Computed values

Compound, Space group, Case, Theory, Result
Ag3PbBr2F6, C2/m, -, r2SCAN, ΔE_hull 24 meV per atom; cohesive energy of the solid 2.98 eV/atom; DOS at the Fermi level 0.38 per eV per atom; bare Sommerfeld coefficient 10.7 mJ/(mol K²); ρ_calc 6.02 g/cc; spin-orbit-corrected formation energy per atom -1.344 eV/atom
Ca2Ir3Ga9, C2/c, -, r2SCAN, ΔE_hull 0.0 meV per atom; cohesive energy of the solid 4.28 eV/atom; DOS at the Fermi level 0.33 per eV per atom; bare Sommerfeld coefficient 10.9 mJ/(mol K²); ρ_calc 9.08 g/cc; spin-orbit-corrected formation energy per atom -0.620 eV/atom
RhSn, C2/m, -, PBEsol+DMFT, electronic specific-heat coefficient γ 1.308 mJ/(mol K²)
Hf3TiCN2, I4mm, -, PBEsol+DMFT, electronic specific-heat coefficient γ 10.129 mJ/(mol K²)
LaGa3, P63/mmc, -, r2SCAN, ΔE_hull 27 meV per atom; cohesive energy of the solid 3.77 eV/atom; DOS at the Fermi level 0.30 per eV per atom; bare Sommerfeld coefficient 2.84 mJ/(mol K²); ρ_calc 6.68 g/cc
Ti4IrCo, P4/mmm, under +3.6% shear between [100] and [001], PBEsol+DMFT, electronic specific-heat coefficient γ 10.650 mJ/(mol K²)
Y2PdCu3Ge4, P-4m2, -, r2SCAN, ΔE_hull 50 meV per atom; cohesive energy of the solid 4.53 eV/atom; DOS at the Fermi level 0.31 per eV per atom; bare Sommerfeld coefficient 7.3 mJ/(mol K²); ρ_calc 7.41 g/cc
Y5Se2S5, C2/m, -, r2SCAN, ΔE_hull 24 meV per atom; cohesive energy of the solid 5.68 eV/atom; DOS at the Fermi level 0.12 per eV per atom; bare Sommerfeld coefficient 3.5 mJ/(mol K²); ρ_calc 4.43 g/cc
CeCoSb2, P4/nmm, -, r2SCAN, ΔE_hull 65 meV per atom; cohesive energy of the solid 4.14 eV/atom; DOS at the Fermi level 1.11 per eV per atom; bare Sommerfeld coefficient 10.44 mJ/(mol K²); ρ_calc 7.85 g/cc; spin-orbit-corrected formation energy per atom -0.690 eV/atom
HgMnTe2, R3m, -, r2SCAN+rVV10, ΔE_hull 103 meV per atom; cohesive energy of the solid 2.56 eV/atom; DOS at the Fermi level 0.40 per eV per atom; bare Sommerfeld coefficient 3.76 mJ/(mol K²); ρ_calc 7.87 g/cc; spin-orbit-corrected formation energy per atom -0.249 eV/atom
V13Mn3, Amm2, -, r2SCAN, ΔE_hull 30 meV per atom; cohesive energy of the solid 4.45 eV/atom; DOS at the Fermi level 0.93 per eV per atom; bare Sommerfeld coefficient 35.0 mJ/(mol K²); ρ_calc 6.63 g/cc
Mg4Co3IrSn4, I-42m, -, PBEsol+DMFT, electronic specific-heat coefficient γ 29.81 mJ/(mol K²)
Mn2PtZn, F-43m, -, r2SCAN, ΔE_hull 44 meV per atom; cohesive energy of the solid 3.84 eV/atom; DOS at the Fermi level 0.57 per eV per atom; bare Sommerfeld coefficient 5.40 mJ/(mol K²); ρ_calc 10.67 g/cc; spin-orbit-corrected formation energy per atom -0.433 eV/atom
Ba2PuOsO6, Fm-3m, -, r2SCAN, ΔE_hull 19 meV per atom; cohesive energy of the solid 5.91 eV/atom; DOS at the Fermi level 0.13 per eV per atom; bare Sommerfeld coefficient 3.1 mJ/(mol K²); ρ_calc 8.86 g/cc; spin-orbit-corrected formation energy per atom -2.673 eV/atom
SrLaCoFeO6, Cm, -, r2SCAN+U, constant-volume heat capacity at 50 K 31 J/(mol K); constant-volume heat capacity at 100 K 87 J/(mol K); constant-volume heat capacity at 200 K 167 J/(mol K); constant-volume heat capacity at 298 K 204 J/(mol K); constant-volume heat capacity at 600 K 236 J/(mol K); constant-volume heat capacity at 1000 K 245 J/(mol K)
VMo3Se8, P-6m2, -, r2SCAN+rVV10, constant-volume heat capacity at 50 K 60 J/(mol K); constant-volume heat capacity at 100 K 160 J/(mol K); constant-volume heat capacity at 200 K 248 J/(mol K); constant-volume heat capacity at 298 K 274 J/(mol K); constant-volume heat capacity at 600 K 293 J/(mol K); constant-volume heat capacity at 1000 K 296 J/(mol K)